We ran DFT-r2SCAN on MgIrAs (Pnma) and found that its mean Bader basin volume (Mg) is 5.8 Å³, its mean Bader basin volume (Ir) is 24.1 Å³ and its mean Bader basin volume (As) is 19.3 Å³.
When Sr2Ge2Bi (P4/mbm) is calculated with r2SCAN+rVV10, the mean Bader basin volume (Sr) is 20.2 Å³, the mean Bader basin volume (Ge) is 31.1 Å³ and the mean Bader basin volume (Bi) is 39.5 Å³.
When Hf2Co5ZnB2 (P4/mbm) is calculated with DFT-r2SCAN, the mean Bader basin volume (Hf) is 11.9 Å³, the mean Bader basin volume (Co) is 12.0 Å³, the mean Bader basin volume (Zn) is 12.4 Å³ and the mean Bader basin volume (B) is 8.2 Å³.
We ran r2SCAN+U+rVV10 on V6O5F19 (P1) and found that its mean Bader basin volume (V) is 6.4 Å³, its mean Bader basin volume (O) is 13.8 Å³ and its mean Bader basin volume (F) is 13.8 Å³.
When Ca6Pd2Ga (Immm) is calculated with DFT-r2SCAN, the mean Bader basin volume (Ca) is 18.4 Å³, the mean Bader basin volume (Pd) is 43.2 Å³ and the mean Bader basin volume (Ga) is 53.9 Å³.
We ran DFT-r2SCAN on Ta11Nb5 (Pm) and found that its mean Bader basin volume (Ta) is 18.4 Å³ and its mean Bader basin volume (Nb) is 17.1 Å³.
When NaAu(CN3S2)2·3H2O (P-1) is calculated with r2SCAN+rVV10, the mean Bader basin volume (Na) is 8.6 Å³, the mean Bader basin volume (Au) is 25.7 Å³, the mean Bader basin volume (C) is 8.4 Å³, the mean Bader basin volume (O) is 20.3 Å³, the mean Bader basin volume (N) is 13.7 Å³ and the mean Bader basin volume (H) is 2.3 Å³.
We ran DFT-r2SCAN on Th2Mn2Ge2C (C2/m) and found that its mean Bader basin volume (Th) is 22.5 Å³, its mean Bader basin volume (Mn) is 13.1 Å³, its mean Bader basin volume (Ge) is 23.7 Å³ and its mean Bader basin volume (C) is 14.2 Å³.
When Ba7Ti(BO3)6 (R-3) is calculated with DFT-r2SCAN, the mean Bader basin volume (Ba) is 24.1 Å³, the mean Bader basin volume (Ti) is 6.9 Å³, the mean Bader basin volume (B) is 1.7 Å³ and the mean Bader basin volume (O) is 15.9 Å³.
When Ho2O2S (holmium oxysulfide) (P-3m1) is calculated with DFT-r2SCAN, the mean Bader basin volume (Ho) is 13.6 Å³, the mean Bader basin volume (O) is 13.6 Å³ and the mean Bader basin volume (S) is 25.8 Å³.
When NaSrAs (P-62m) is calculated with r2SCAN+rVV10, the mean Bader basin volume (Na) is 10.0 Å³, the mean Bader basin volume (Sr) is 21.9 Å³ and the mean Bader basin volume (As) is 48.2 Å³.
We ran DFT-r2SCAN on Sc4C2SbSe (P-6m2) and found that its mean Bader basin volume (Sc) is 10.4 Å³, its mean Bader basin volume (C) is 18.8 Å³, its mean Bader basin volume (Sb) is 32.8 Å³ and its mean Bader basin volume (Se) is 25.9 Å³.
When BaPdH2Cl8 (P-1) is calculated with r2SCAN+rVV10, the mean Bader basin volume (Ba) is 26.6 Å³, the mean Bader basin volume (Pd) is 12.5 Å³, the mean Bader basin volume (H) is 3.1 Å³ and the mean Bader basin volume (Cl) is 27.1 Å³.
When pyrochlore Mn2In2O7 is calculated with r2SCAN+U, the mean Bader basin volume (Mn) is 6.7 Å³, the mean Bader basin volume (In) is 11.4 Å³ and the mean Bader basin volume (O) is 11.3 Å³.
We ran r2SCAN+U on Ba6Co7F26 (Cm) and found that its mean Bader basin volume (Ba) is 23.1 Å³, its mean Bader basin volume (Co) is 9.0 Å³ and its mean Bader basin volume (F) is 13.5 Å³.
We ran r2SCAN+U on CaTi3O(PO4)3 (P21/m) and found that its mean Bader basin volume (Ca) is 12.6 Å³, its mean Bader basin volume (Ti) is 8.7 Å³, its mean Bader basin volume (P) is 2.8 Å³ and its mean Bader basin volume (O) is 15.5 Å³.
We ran DFT-r2SCAN on Ca3Ni2Pd7 (R-3m) and found that its mean Bader basin volume (Ca) is 13.6 Å³, its mean Bader basin volume (Ni) is 13.6 Å³ and its mean Bader basin volume (Pd) is 20.4 Å³.
We ran r2SCAN+rVV10 on CrTiTe4 (P2/m) and found that its mean Bader basin volume (Cr) is 11.9 Å³, its mean Bader basin volume (Ti) is 10.8 Å³ and its mean Bader basin volume (Te) is 35.5 Å³.
We ran DFT-r2SCAN on SrBi3CuS6 (Pmc21) and found that its mean Bader basin volume (Sr) is 18.5 Å³, its mean Bader basin volume (Bi) is 22.7 Å³, its mean Bader basin volume (Cu) is 14.1 Å³ and its mean Bader basin volume (S) is 27.1 Å³.
When Sc4Sn3 (I-43d) is calculated with DFT-r2SCAN, the mean Bader basin volume (Sc) is 13.1 Å³ and the mean Bader basin volume (Sn) is 38.3 Å³.
We ran r2SCAN+rVV10 on Cs3CdIn3Br8 (R-3m) and found that its mean Bader basin volume (Cs) is 39.2 Å³, its mean Bader basin volume (Cd) is 17.5 Å³, its mean Bader basin volume (In) is 33.3 Å³ and its mean Bader basin volume (Br) is 40.8 Å³.
When Pd3PtGe4 (Pm) is calculated with DFT-r2SCAN, the mean Bader basin volume (Pd) is 16.9 Å³, the mean Bader basin volume (Pt) is 19.6 Å³ and the mean Bader basin volume (Ge) is 14.9 Å³.
We ran DFT-r2SCAN on Zr12AuIn3 (P4/mmm) and found that its mean Bader basin volume (Zr) is 19.6 Å³, its mean Bader basin volume (Au) is 29.9 Å³ and its mean Bader basin volume (In) is 28.4 Å³.
When Y8Si5As (I-4) is calculated with DFT-r2SCAN, the mean Bader basin volume (Y) is 16.9 Å³, the mean Bader basin volume (Si) is 34.0 Å³ and the mean Bader basin volume (As) is 33.2 Å³.
We ran DFT-r2SCAN on Sr2CoGe2 (C2/m) and found that its mean Bader basin volume (Sr) is 20.7 Å³, its mean Bader basin volume (Co) is 18.3 Å³ and its mean Bader basin volume (Ge) is 31.4 Å³.
When TlCeIn2Cl6 (R3) is calculated with r2SCAN+U, the mean Bader basin volume (Tl) is 33.5 Å³, the mean Bader basin volume (Ce) is 20.7 Å³, the mean Bader basin volume (In) is 34.9 Å³ and the mean Bader basin volume (Cl) is 35.3 Å³.
When Rb2NpI6 (R-3) is calculated with r2SCAN+rVV10, the mean Bader basin volume (Rb) is 32.0 Å³, the mean Bader basin volume (Np) is 20.9 Å³ and the mean Bader basin volume (I) is 52.4 Å³.
We ran DFT-r2SCAN on Ni2CuGe4 (R-3m) and found that its mean Bader basin volume (Ni) is 12.4 Å³, its mean Bader basin volume (Cu) is 13.2 Å³ and its mean Bader basin volume (Ge) is 16.4 Å³.
When C7H8N2O8 (P-1) is calculated with r2SCAN+rVV10, the mean Bader basin volume (C) is 6.4 Å³, the mean Bader basin volume (H) is 2.0 Å³, the mean Bader basin volume (O) is 16.6 Å³ and the mean Bader basin volume (N) is 13.9 Å³.
When Sn3(AsO4)F3 (R3) is calculated with DFT-r2SCAN, the mean Bader basin volume (Sn) is 27.4 Å³, the mean Bader basin volume (As) is 7.6 Å³, the mean Bader basin volume (O) is 16.3 Å³ and the mean Bader basin volume (F) is 15.8 Å³.
We ran r2SCAN+U on LiPuBr5 (C2/c) and found that its mean Bader basin volume (Li) is 4.0 Å³, its mean Bader basin volume (Pu) is 19.5 Å³ and its mean Bader basin volume (Br) is 42.6 Å³.
When C13H13NO4 (P-1) is calculated with r2SCAN+rVV10, the mean Bader basin volume (C) is 9.4 Å³, the mean Bader basin volume (H) is 5.1 Å³, the mean Bader basin volume (O) is 16.5 Å³ and the mean Bader basin volume (N) is 13.0 Å³.